Within r2SCAN meta-GGA, Ni₂AlGe₃ (P4̄m2, No. 115) is found to have a shear modulus of 53 GPa and a Young's modulus of 140 GPa.

the interface of AlGaN (Al content 25%) with GaN, coherently strained to (101̄0)-oriented GaN was studied in HSE06 + SOC (remark: this method failed a lab check: barrier for holes), where its hole barrier from the first layer into the second equals -0.158 eV.

Within r2SCAN meta-GGA, Rb₂HgH₄ (P2₁/m, No. 11) is found to have a shear modulus of 4 GPa and a Young's modulus of 11 GPa.

Within HSE06 + SOC, CB electrons in Rb₃TiF₇ (P4/mbm, No. 127) (remark: The electrons are so heavy that they may hop rather than move in bands, which the calculation assumes) is found to have a Seebeck coefficient at 300 K (doping 1e+18 per cm³) of -847 μV/K, a Seebeck coefficient at 300 K (doping 1e+19 per cm³) of -648 μV/K, a Seebeck coefficient at 300 K (doping 1e+20 per cm³) of -450 μV/K and a Seebeck coefficient at 300 K (doping 1e+21 per cm³) of -252 μV/K.

Within r2SCAN meta-GGA, BaTi(PO₄)₂ (P3̄m1, No. 164) (remark: has imaginary modes; without LO-TO splitting) is found to have a highest zone-center phonon of 1200 cm⁻¹.

Sc₃Fe₈Zn (R3m, No. 160) was studied in r2SCAN meta-GGA, where its volume equals 14.2 Å³ per atom.

Within r2SCAN+rVV10, C₆H₄N₄O₃Zn (P2₁/c, No. 14) is found to have a field gradient Vzz (Zn) of 1.84 ×10²¹ V/m², a field gradient's asymmetry (Zn) of 0.38, a quadrupole coupling size (Zn) of 5.42 MHz and a highest NQR line (Zn) of 1.58 MHz.

TlYCrBr₆ (C2, No. 5) was studied in r2SCAN+U+rVV10, where its magnetic moment equals 0.44 μB per atom.

S on P's site in SrCa2P2 (P-3m1) (in the growth that favours it most) was studied in r2SCAN+rVV10 with HSE06 band edges, where its formation energy with Fermi level at valence band top (charge +1) equals -1.24 eV and its formation energy with Fermi level at valence band top (charge 0) equals 1.02 eV.

Within r2SCAN meta-GGA, NaCu₂AsSe₄ (I4̄2m, No. 121) is found to have a field gradient Vzz (Na) of 0.85 ×10²¹ V/m², a field gradient's asymmetry (Na) of 0.00, a quadrupole coupling size (Na) of 2.14 MHz, a highest NQR line (Na) of 1.07 MHz, a field gradient Vzz (Cu) of 0.69 ×10²¹ V/m² and a field gradient's asymmetry (Cu) of 0.00.

Within r2SCAN meta-GGA, LaSc2Pd4Al (R-3m) is found to have an electrons per atom (filled shells, Pd 4d) of 9.3, a band centre from the Fermi level (filled shells, Pd 4d) of -3.60 eV, an electrons per atom (filled shells, Al 3p) of 2.4 and a band centre from the Fermi level (filled shells, Al 3p) of -3.39 eV.

Cs₂PaBr₅F (I4mm, No. 107) was studied in r2SCAN+rVV10 shifted to the HSE06 gap, where its refractive index at long wavelengths equals 1.70, its electronic permittivity equals 2.88, its refractive index at 589 nm equals 1.72, its birefringence at long wavelengths equals 0.023, its birefringence at 589 nm equals 0.025 and its Abbe number equals 42.

Y₆PtSe₃S₂ (C2/m, No. 12) was studied in r2SCAN meta-GGA (remark: metallic, and in good metals electrons carry most of the heat), where its bulk over shear modulus equals 1.81, its longitudinal sound speed equals 4.77 km/s, its transverse sound speed equals 2.69 km/s, its mean sound speed equals 2.99 km/s, its Debye temperature equals 312 K and its minimum lattice thermal conductivity equals 0.69 W/(m K).

Na₃Eu₂BiS₆ (C2/m, No. 12) was studied in DFT (PBEsol), where its bulk modulus equals 42 GPa.

Within r2SCAN meta-GGA, Rb4SeS5 (Cm) is found to have a volume of 31.0 Å³ per atom.

Within r2SCAN with HSE06 band edges, a C-on-O substitution (CO) in Cd₂B₂O₅ (P1̄, No. 2) (site multiplicity 2, Wyckoff letter i, coordinates 0.27, 0.7, 0.06) is found to have a transition level above valence band (-1/-2) of 4.07 eV.